Within PBE, tetragonal KMnF$_{4}$ [I$\bar{4}$] is found to have a total magnetic moment of 4.00 μB/formula unit. Within PBEsol, hexagonal La$_{2}$ScFeO$_{6}$ [P$\bar{6}$m2] (remark: another spin order may be lower) is found to have a magnetic moment of 5.00 μB per formula unit. orthorhombic Ba$_{2}$Cu$_{2}$CoAmO$_{7}$ [Pmmm] was studied in r²SCAN+U, where its total magnetic moment per formula unit equals 7.38 μB. hexagonal MoMnZnAl$_{9}$ [P$\bar{6}$m2] was studied in PBE (remark: another spin order may be lower), where its net moment per formula unit equals 1.30 μB.